Computed values

With r2SCAN, we obtain for La3Zn9Al2 (space group Immm) an energy above the convex hull of 56 meV per atom, a cohesive energy of 2.67 eV/atom, a density of states at the Fermi energy of 0.51 per eV per atom, a γ_band of 16.8 mJ/(mol K²) and a crystallographic density Dx of 6.44 g cm⁻³.

With r2SCAN+rVV10, we obtain for ZnMg₃Te₄ (space group P4̄3m, no. 215) a CV at 50 K of 77.6 J/(mol K), a CV at 100 K of 133.6 J/(mol K), a CV at 200 K of 176.8 J/(mol K), a CV at 298 K of 188.0 J/(mol K), a CV at 600 K of 196.8 J/(mol K) and a CV at 1000 K of 198.4 J/(mol K).